Computed values

orthorhombic Ag(O2)F [C2221, orthorhombic]; r²SCAN and HSE06; strongest infrared line: 1303 cm-1; strongest infrared line's intensity: 220 km/mol; total infrared intensity: 642 km/mol; highest polar longitudinal frequency: 1329 cm-1
orthorhombic NiInGaO4 [Imma, orthorhombic]; r²SCAN+U and HSE06; strongest infrared line: 395 cm-1; strongest infrared line's intensity: 966 km/mol; total infrared intensity: 4163 km/mol; highest polar longitudinal frequency: 691 cm-1
triclinic Hf3TiO8 [P-1, triclinic]; r2SCAN; strongest infrared line: 424 cm-1; strongest infrared line's intensity: 1472 km/mol; total infrared intensity: 14433 km/mol; highest polar longitudinal frequency: 817 cm-1
monoclinic Ca4Ta2O9 [P21/c, monoclinic]; r2SCAN; strongest infrared line: 548 cm-1; strongest infrared line's intensity: 1329 km/mol; total infrared intensity: 15598 km/mol; highest polar longitudinal frequency: 817 cm-1